We ran HISS+SOC on MgInAlTe4 (I-4, tetragonal) and found that its unit-cell volume is 480.5 Å³ and its number of formula units Z is 2.
We ran optB86b-vdW on TaCl4 (C2/m, monoclinic) and found that its unit-cell volume is 487.0 Å³, its number of atoms in the cell is 20 and its volume per atom is 24.35 Å³.
We ran r²SCAN on La4CoIn3 (P4/mmm) and found that its unit-cell volume is 231.8 Å³ and its number of formula units Z is 1.
We ran GGA-PBEsol on TiMo2 (I4/mmm) and found that its unit-cell volume is 91.90 Å³ and its number of formula units Z is 2.